DFT results

According to r²SCAN, Ti4Ru5In (space group P4/mmm, No. 123) has a real permittivity ε′ at 633 nm of 22 and an imaginary part of the dielectric function at 633 nm of 35.